Q: What does r2SCAN meta-GGA give for tetragonal Ir₂Co₄AlGa₅ (space group I4/mmm)?
A: The volume of the unit cell (24 atoms) is 296.9 Å³.